{"formula": "NaCo8Al6Bi2", "sg": "P4/mmm", "xc": "r²SCAN", "net moment [μB per formula unit]": 0.00}